{"formula": "hexagonal Bi4Zr5", "sg": "P6_3/mcm", "xc": "DFT-PBEsol", "formation energy from the elements [eV atom⁻¹]": -0.41}
{"formula": "CaCr2P2", "sg": "I4/mmm", "xc": "DFT-r2SCAN", "formation energy from the elements [eV atom⁻¹]": -0.77}
{"formula": "monoclinic EuGe6Na2O14", "sg": "C2", "xc": "DFT-r2SCAN", "formation energy from the elements [eV atom⁻¹]": -2.01}
{"formula": "Ta8Pt", "sg": "Fmmm", "xc": "DFT-r2SCAN", "formation energy from the elements [eV atom⁻¹]": -0.17}
{"formula": "InGa5As6", "sg": "P3m1", "xc": "DFT-HSE06", "formation energy from the elements [eV atom⁻¹]": -0.42}
{"formula": "SrZrO3", "sg": "R-3m", "xc": "DFT-r2SCAN", "formation energy from the elements [eV atom⁻¹]": -3.28, "experiment": "SrZrO3 (Pnma): formation enthalpy = -1767.3 kJ/mol (298 K)"}
{"formula": "orthorhombic GeSi2Ti2", "sg": "Immm", "xc": "DFT (LDA)", "formation energy from the elements [eV atom⁻¹]": -0.56}
{"formula": "cubic AlMg2O6Ta", "sg": "Fm-3m", "xc": "DFT-r2SCAN", "formation energy from the elements [eV atom⁻¹]": -2.70}